Calculated properties

| Crystal | Space group | System | Theory | Remark | Result |
|---|---|---|---|---|---|
| Ni₄Pd | I4/mmm | - | DFT (r2SCAN) | without LO-TO splitting | highest zone-center phonon 281 cm-1 |
| AuInS2 | P2/c | - | DFT (r2SCAN) | - | energy above hull 30 meV/atom; cohesive energy 3.44 eV/atom; density 6.90 g/cm³; formation energy with spin-orbit coupling -0.492 eV/atom |
| BaNb₇O₉(001) (P4/mmm) deposited on V₅Si₃(100) (I4/mcm) | - | - | r²SCAN+rVV10 | - | work of separation 2.40 J/m²; shortest distance across 1.94 Å; contact potential -0.74 eV |
| Fe₂Ga₂La₂O₁₃Sr₄ | Cmmm | - | r²SCAN+U | - | formation energy -2.8 eV/atom |
| Bi₂MoNpO₈ | Cmmm | - | DFT (r2SCAN) | - | sizes of spin moments (with spin-orbit coupling, Np) 2.44 μB |
| V4Ga5Al | P4/m | - | DFT (r2SCAN) | - | mean Bader basin volume (V) 12.2 Å³; mean Bader basin volume (Ga) 16.8 Å³; mean Bader basin volume (Al) 11.0 Å³ |
| C₄₉-TiSi₂ contact on Si(111), with segregated Sn | - | - | r²SCAN with HSE06 band edges | this method failed its lab check | electron barrier 0.46 eV; hole barrier 0.66 eV |
| O₆ScY₃ | R-3 | Mg replacing Y | r²SCAN with HSE06 band edges | further charges may be stable | transition level above valence band (0/-1) 1.26 eV; transition level below conduction band (0/-1) 4.95 eV |